Computed values

* GeNiZr (Pnma, No. 62): r2SCAN meta-GGA mean atomic volume 15.5 Å³/atom